Calculated properties

According to r2SCAN, MnZnFe4O8 in F-43m, No. 216 has a total spin moment per formula unit of 14.99 μB.

According to r2SCAN, RbNa2BN2 in I4/mmm, No. 139 has a total spin moment per formula unit of 0.00 μB.

According to vdW-DF2, Mg2MnCoNi4N2 in I4/mmm, No. 139 (remark: not the ground state) has a total spin moment per formula unit of 4.24 μB.

At the PBE level, lacunar spinel GaTi4S8 shows a total spin moment per formula unit of 0.00 μB.